According to r²SCAN+rVV10, PbThBr₆ (R3̄, rhombohedral) has a cell volume (hexagonal axes, 24 atoms) of 855.1 Å³ and a volume per atom of 35.63 Å³.
At the r²SCAN+U level, Na₂LiNi₃O₆ (P1̄, triclinic) shows a unit cell volume (Z = 1) of 112.9 Å³ and a volume per atom of 9.410 Å³.
At the r²SCAN+rVV10 level, H20Si17O7F14 (P1) shows a cell volume (58 atoms) of 849.7 Å³.
According to SevenNet-l3i5 (machine-learned potential), Cu₂CoAl₃ (P4/mmm, tetragonal) (remark: doubtful: it relaxed to a cell whose proportions differ from the given one's by over 8%) has a unit cell volume (6 atoms) of 78.09 Å³.
At the PET-MAD-S 1.6 (machine-learned potential) level, Pb₂Ge₂TeSe₃ (Cm, monoclinic) shows a cell volume of 474.0 Å³, a number of formula units Z of 2 and a volume per atom of 29.62 Å³.
At the r²SCAN+rVV10 level, ordered Hg₀.₅Cd₀.₅Te (R3̄m, rhombohedral) shows a cell volume V (hexagonal axes, 12 atoms) of 332.3 Å³.
According to r²SCAN+D3(BJ), Sn3TiS4Se4 (P2/m) has a unit-cell volume of 285.7 Å³, a number of formula units Z of 1 and a volume per atom of 23.80 Å³.
At the r2SCAN level, Li₄OsNbO₇ (P1, triclinic) shows a unit-cell volume of 133.4 Å³, a number of atoms in the cell of 13 and a volume per atom of 10.26 Å³.
According to r2SCAN, CsPbAsSe₃ (P2₁3, cubic) has a unit cell volume of 928.3 Å³, a number of atoms in the cell of 24 and a volume per atom of 38.68 Å³.
At the r2SCAN level, Pd₃In₂ (Fddd, orthorhombic) shows a unit cell volume of 703.4 Å³ and a number of atoms in the cell of 40.
At the PBE+U level, CaCo(TeO₃)₂ (P2₁/c, monoclinic) shows a cell volume of 281.4 Å³ and a number of formula units Z of 2.
According to HSE06, SrMg₂Hg₆ (Immm, orthorhombic) has a cell volume V of 454.6 Å³ and a number of formula units Z of 2.
At the rMS-RPBEl level, Cu2GaAlSe4 (I-4) shows a unit cell volume of 354.6 Å³ and a number of atoms in the cell of 16.
At the r²SCAN+rVV10 level, Nb₃Se₂Te₄ (P6̄m2, hexagonal) shows a unit cell volume of 238.0 Å³ and a number of atoms in the cell of 9.
According to HSE06, Ta₄Ge₃P (R3̄m, rhombohedral) has a volume of the conventional unit cell (hexagonal axes, 24 atoms) of 414.8 Å³.
According to PET-MAD-S 1.6 (machine-learned potential), RuPd2NiGe2 (P-4m2) has a volume of the unit cell of 86.52 Å³, a number of formula units Z of 1 and a volume per atom of 14.42 Å³.
According to r²SCAN+U, CdFe6In6SnO21 (P63/m) has a cell volume V of 842.8 Å³ and a number of atoms in the cell of 70.
At the HSE06 level, Cu4Si2Te5Se (P1) shows a volume of the conventional unit cell of 303.8 Å³ and a number of formula units Z of 1.
According to r2SCAN, LuCoSi₃ (I4mm, tetragonal) has a cell volume V of 149.6 Å³, a number of formula units Z of 2 and a volume per atom of 14.96 Å³.
According to SCAN, Al₂SiO₄(OH)₂ (Pnma, orthorhombic) has a unit cell volume (44 atoms) of 354.2 Å³.
According to r2SCAN, Ac₃AgSiS₇ (P6₃, hexagonal) has a volume of the conventional unit cell of 599.8 Å³ and a number of formula units Z of 2.
According to PBEsol, B19 TiPt (Pmma) has a conventional cell volume (Z = 2) of 60.37 Å³.
At the r2SCAN level, Tl₃Sc₅O₁₂ (Pm, monoclinic) shows a unit-cell volume of 242.0 Å³ and a number of formula units Z of 1.
At the r2SCAN level, AuCu5Sn4Bi2 (Cm) shows a unit cell volume (Z = 2) of 488.1 Å³.
According to rVV10, NbV₃O₁₀ (Pm, monoclinic) has a volume of the conventional unit cell (Z = 1) of 167.9 Å³ and a volume per atom of 11.99 Å³.
At the PBEsol level, SrAg₅ (F4̄3m, cubic) shows a volume of the conventional unit cell of 481.4 Å³ and a number of formula units Z of 4.
At the r2SCAN level, CuNbS₂ (P6₃/mmc, hexagonal) shows a volume of the unit cell of 143.7 Å³ and a number of formula units Z of 2.
At the r²SCAN+rVV10 level, FeCo₂PtN (P4/mmm, tetragonal) shows a volume of the conventional unit cell of 54.69 Å³ and a number of formula units Z of 1.
According to r2SCAN, Rb₄MgW₂O₆F₆ (R3̄m, rhombohedral) has a unit cell volume (hexagonal axes, 57 atoms) of 860.1 Å³ and a volume per atom of 15.09 Å³.
According to r2SCAN, RbAgTe (P6̄m2, hexagonal) has a volume of the conventional unit cell of 104.4 Å³ and a number of atoms in the cell of 3.
At the LDA level, YGaF₆ (Fm3̄m, cubic) shows a volume of the unit cell (Z = 4) of 515.5 Å³ and a volume per atom of 16.11 Å³.
At the PBEsol level, tetragonal CrB (I41/amd) shows a cell volume V of 130.0 Å³ and a number of atoms in the cell of 16.